When Sn3S2Se4 [C2/m] is calculated with PBE+D3(BJ), the unit-cell volume (18 atoms) is 443.4 Å³ and the volume per atom is 24.63 Å³.